DFT results

r2SCAN meta-GGA gives tetragonal Pd₂Ag₂Al [I4/mmm] (remark: metallic, and in good metals electrons carry most of the heat) a Wiedemann–Franz estimate of κ_e at T = 300 K of 190 W m⁻¹ K⁻¹, a Pugh's ductility index (B/G) of 2.85, a longitudinal speed of sound of 4.50 km/s, a shear sound velocity of 2.20 km/s, a mean acoustic wave velocity of 2.47 km/s, a Debye temperature θ_D of 295 K and a κ_min of 0.80 W m⁻¹ K⁻¹.
r2SCAN meta-GGA predicts that the (100) surface of La2YSi2 [P4/mbm] (ending in half a plane of Y over Si) has an isotropic surface stress f (tensile positive) of 0.8 N/m.
r2SCAN+U predicts that triclinic NaCo(CO₃)(SO₄) [P1] has a hole effective mass along [100] of 4.5 m0.
r2SCAN+rVV10 and r2SCAN predicts that trigonal Pd₃As₂S₈ [P3̄m1] has an electron Fröhlich parameter α_e of 0.288, an electron polaron binding energy E_p of 8.4 meV, an electron polaron effective mass of 0.50 m0, an α_h of 0.491, a polaron binding energy E_p (holes) of 14 meV and a polaron mass for holes of 1.7 m0.
r2SCAN meta-GGA predicts that orthorhombic La₃Os [Pnma] has a density of states at the Fermi level of 1.11 per eV per atom.
r2SCAN meta-GGA predicts that rhombohedral Ba₃MgPtO₆(011̄2) surface [R3̄c] (O-terminated, with BaMg beneath, from the bulk band edges) has a surface ionisation energy of 3.8 eV.
r2SCAN+rVV10 gives trigonal Ra₃TeSe₂ [P3̄m1] an energy spacing of the two uppermost valence bands of 0.00 eV.
r2SCAN meta-GGA gives BaZnO2 [Cmcm] a magnitude of the Zn quadrupole coupling constant of 5.11 MHz and a highest ν_NQR(Zn) of 1.47 MHz.